Calculated properties

Calculations on Ge on Si's site in hexagonal WSi2 in P6222 (in the growth that favours it most) with r2SCAN with HSE06 band edges yield a formation energy at the VBM for charge state 0 of 0.74 eV.
Calculations on a Zn dopant on a Li site in Li2Mg2O12S3 in #60 (in the growth environment that most promotes this defect) with r2SCAN with HSE06 band edges (remark: further charges may be stable) yield a formation energy at the VBM for charge state +1 of -2.32 eV, a formation energy at the VBM for charge state 0 of 2.94 eV and a formation energy at the VBM for charge state -1 of 8.14 eV.
Calculations on Y on the Ca site in CaO6Y2Zr in #146 (in the growth environment that most promotes this defect) with r2SCAN with HSE06 band edges yield a formation energy at the VBM for charge state +1 of -4.54 eV, a formation energy at the VBM for charge state 0 of 0.80 eV, a formation energy at the VBM for charge state -2 of 12.94 eV and a formation energy at the VBM for charge state -3 of 19.25 eV.
Calculations on S on the Se site in S4SeZn5 in #119 (in the growth environment that most promotes this defect) with r2SCAN with HSE06 band edges yield a formation energy at the VBM for charge state 0 of -0.07 eV.